Simulation summary

compound, symmetry, functional, remark, result
HgAg2GeSe4, "I-42m, tetragonal", DFT (PBEsol), without LO-TO splitting, highest optical phonon frequency at Γ 259 cm⁻¹
Cu6ZnGe, P-6m2, DFT (PBEsol), -, electron-phonon resistivity at 300 K 7 uOhm cm